Formula & Symmetry & Case & Method & Remark & Formation energy with the Fermi level at midgap [eV] \\
\hline
tetragonal Ga$_2$TeSe$_4$ & I4/m & v$_\text{Ga}$, optimal growth conditions for forming the defect & r²SCAN+rVV10 with HSE06 band edges & further charges may be stable & 0.38 \\